Compound & Space group & System & Functional & Result \\
\hline
Sr3Al2As3P & C2 & -2.4% uniaxial strain along [100] & r2SCANh & computed smallest direct gap 2.099 eV \\
monoclinic Cs₆GaSb₃ & P2₁/m & - & r2SCAN+rVV10 & mean electron effective mass 0.46 electron masses \\
chalcopyrite AgGaSe₂ & I-42d & V_Ga & r2SCAN with HSE06 band edges & transition level above valence band (-2/-3) 1.22 eV; transition level below conduction band (-2/-3) 0.18 eV \\
rhombohedral Li₂ZrTeO₆ & R3 & at 300 K & DFT-r2SCAN & cubic forces at classical thermal displacements percent of harmonic 14; four phonon percent of heat carrying phonons scattering 9; tunnelling percent of conductivity 6 \\